Formula & Symmetry & Method & Result \\
\hline
monoclinic KHfS$_{3}$ & #15 & r2SCAN+rVV10 & electron density of states mass 2.2 m_e; effective density of conduction states at 300 K 8.4e+19 per cm³; distance to the next conduction band 0.10 eV; hole mass 9.4 m_e; hole density of states mass 12 m_e; effective density of valence states at 300 K 1.1e+21 per cm³ \\
triclinic Cs$_{2}$(O$_{2}$)F$_{6}$ & #1 & r2SCAN & electron density of states mass 7.7 m_e; effective density of conduction states at 300 K 5.3e+20 per cm³; distance to the next conduction band 0.12 eV; hole mass 2.0 m_e; hole density of states mass 9.9 m_e; effective density of valence states at 300 K 7.8e+20 per cm³ \\
rhombohedral Na$_{3}$Sr$_{3}$TcO$_{8}$ & #166 & r2SCAN & electron density of states mass 11 m_e; effective density of conduction states at 300 K 8.8e+20 per cm³; distance to the next conduction band 0.00 eV; hole mass 3.2 m_e; hole density of states mass 5.6 m_e; effective density of valence states at 300 K 3.3e+20 per cm³ \\
monoclinic Sn$_{2}$BrCl$_{3}$ & #12 & r2SCAN+rVV10 & electron density of states mass 0.54 m_e; effective density of conduction states at 300 K 9.9e+18 per cm³; distance to the next conduction band 0.78 eV; hole mass 3.5 m_e; hole density of states mass 6.3 m_e; effective density of valence states at 300 K 4e+20 per cm³ \\
rhombohedral CrW$_{2}$Se$_{2}$S$_{4}$ & #160 & r2SCAN+rVV10 & electron density of states mass 3.7 m_e; effective density of conduction states at 300 K 1.8e+20 per cm³; distance to the next conduction band of its spin 0.00 eV; hole mass 0.85 m_e; hole density of states mass 0.79 m_e; effective density of valence states at 300 K 1.8e+19 per cm³ \\
rhombohedral Lu$_{2}$SnAt$_{2}$ & #166 & r2SCAN+rVV10 & electron density of states mass 2.2 m_e; effective density of conduction states at 300 K 8.3e+19 per cm³; distance to the next conduction band 1.80 eV; hole mass 0.61 m_e; hole density of states mass 1.4 m_e; effective density of valence states at 300 K 4e+19 per cm³ \\
tetragonal Rb$_{2}$TlNbS$_{4}$ & #82 & r2SCAN+rVV10 & electron density of states mass 2.3 m_e; effective density of conduction states at 300 K 8.9e+19 per cm³; distance to the next conduction band 0.79 eV; hole mass 2.9 m_e; hole density of states mass 3.7 m_e; effective density of valence states at 300 K 1.8e+20 per cm³ \\
HgNp(SO4)2 & P-3m1 & r2SCAN+rVV10 & electron density of states mass 9.6 m_e; effective density of conduction states at 300 K 7.4e+20 per cm³; distance to the next conduction band of its spin 0.04 eV; hole mass 4.5 m_e; hole density of states mass 6.0 m_e; effective density of valence states at 300 K 3.6e+20 per cm³ \\
tetragonal BaAl$_{2}$S$_{4}$ (barium thioaluminate) & #97 & r2SCAN+rVV10 & electron density of states mass 0.68 m_e; effective density of conduction states at 300 K 1.4e+19 per cm³; distance to the next conduction band 0.87 eV; hole mass 2.0 m_e; hole density of states mass 3.1 m_e; effective density of valence states at 300 K 1.4e+20 per cm³ \\
monoclinic GeOF$_{2}$ & #4 & r2SCAN+rVV10 & electron density of states mass 0.57 m_e; effective density of conduction states at 300 K 1.1e+19 per cm³; distance to the next conduction band 1.95 eV; hole mass 10 m_e; hole density of states mass 15 m_e; effective density of valence states at 300 K 1.5e+21 per cm³ \\
SrYAgS3 & Pnma & r2SCAN & electron density of states mass 1.5 m_e; effective density of conduction states at 300 K 4.7e+19 per cm³; distance to the next conduction band 0.00 eV; hole mass 1.1 m_e; hole density of states mass 1.4 m_e; effective density of valence states at 300 K 4e+19 per cm³ \\
monoclinic Ca$_{2}$FeNb$_{2}$O$_{8}$ & #15 & r2SCAN+U & electron density of states mass 5.1 m_e; effective density of conduction states at 300 K 2.9e+20 per cm³; distance to the next conduction band of its spin 0.00 eV; distance to the conduction bottom of the other spin 0.13 eV; hole mass 27 m_e; hole density of states mass 9.1 m_e \\
monoclinic CaPu$_{2}$B$_{10}$O$_{19}$ & #5 & r2SCAN & electron density of states mass 15 m_e; effective density of conduction states at 300 K 1.4e+21 per cm³; distance to the next conduction band of its spin 0.00 eV; distance to the conduction bottom of the other spin 1.64 eV; hole density of states mass 18 m_e; effective density of valence states at 300 K 1.9e+21 per cm³ \\
monoclinic NaBe$_{2}$F$_{5}$ & #5 & r2SCAN & electron density of states mass 0.67 m_e; effective density of conduction states at 300 K 1.4e+19 per cm³; distance to the next conduction band 3.93 eV; hole mass 6.1 m_e; hole density of states mass 8.4 m_e; effective density of valence states at 300 K 6.1e+20 per cm³ \\
La3Y2Ga3O12 & Ia-3d & r2SCAN & electron density of states mass 0.46 m_e; effective density of conduction states at 300 K 8e+18 per cm³; distance to the next conduction band 1.00 eV; hole mass 9.2 m_e; hole density of states mass 14 m_e; effective density of valence states at 300 K 1.3e+21 per cm³ \\
LiCa2AuN2 & P42/mnm & r2SCAN & electron density of states mass 2.0 m_e; effective density of conduction states at 300 K 7.3e+19 per cm³; distance to the next conduction band 0.00 eV; hole mass 2.1 m_e; hole density of states mass 4.4 m_e; effective density of valence states at 300 K 2.3e+20 per cm³ \\
K5CoO2Te & P4/mmm & r2SCAN+rVV10 & electron density of states mass 1.4 m_e; effective density of conduction states at 300 K 4.1e+19 per cm³; distance to the next conduction band of its spin 0.03 eV; hole mass 24 m_e; hole density of states mass 11 m_e; effective density of valence states at 300 K 9.5e+20 per cm³ \\
triclinic CuGa$_{2}$GeO$_{6}$ & #1 & r2SCAN & electron density of states mass 5.4 m_e; effective density of conduction states at 300 K 3.2e+20 per cm³; distance to the next conduction band of its spin 2.64 eV; distance to the conduction bottom of the other spin 1.03 eV; hole mass 6.4 m_e; hole density of states mass 4.7 m_e \\
tetragonal Ba$_{3}$V$_{2}$O$_{7}$ & #139 & r2SCAN+U & electron density of states mass 10 m_e; effective density of conduction states at 300 K 8.4e+20 per cm³; distance to the next conduction band of its spin 0.00 eV; hole mass 2.9 m_e; hole density of states mass 4.3 m_e; effective density of valence states at 300 K 2.2e+20 per cm³ \\
ThHTeI & R3m & r2SCAN+rVV10 & electron density of states mass 1.1 m_e; effective density of conduction states at 300 K 2.9e+19 per cm³; distance to the next conduction band 0.46 eV; hole mass 0.99 m_e; hole density of states mass 4.1 m_e; effective density of valence states at 300 K 2.1e+20 per cm³ \\
triclinic C$_{16}$H$_{15}$AgClN$_{3}$ & #2 & r2SCAN+rVV10 & electron density of states mass 7.8 m_e; effective density of conduction states at 300 K 5.5e+20 per cm³; distance to the next conduction band 0.00 eV; hole mass 28 m_e; hole density of states mass 8.4 m_e; effective density of valence states at 300 K 6.1e+20 per cm³ \\
orthorhombic RbAlF$_{4}$ (rubidium tetrafluoroaluminate) & #59 & r2SCAN & electron density of states mass 0.50 m_e; effective density of conduction states at 300 K 8.9e+18 per cm³; distance to the next conduction band 1.62 eV; hole mass 7.2 m_e; hole density of states mass 7.8 m_e; effective density of valence states at 300 K 5.5e+20 per cm³ \\
monoclinic Sr$_{2}$GdMoO$_{6}$ & #14 & r2SCAN+U & electron density of states mass 3.7 m_e; effective density of conduction states at 300 K 1.8e+20 per cm³; distance to the next conduction band of its spin 0.00 eV; hole mass 6.5 m_e; hole density of states mass 9.2 m_e; effective density of valence states at 300 K 7e+20 per cm³ \\
triclinic Bi$_{3}$W$_{2}$SbO$_{12}$ & #1 & r2SCAN & electron density of states mass 3.2 m_e; effective density of conduction states at 300 K 1.5e+20 per cm³; distance to the next conduction band 0.83 eV; hole mass 4.1 m_e; hole density of states mass 5.2 m_e; effective density of valence states at 300 K 3e+20 per cm³ \\